According to r2SCAN, AcAg2InF8 in P2/m has a cell volume (12 atoms) of 184.1 Å³. According to r2SCAN, trigonal BaLi₂Te₂ in P-3m1, #164 has a cell volume of 158.0 Å³ and a number of formula units Z of 1.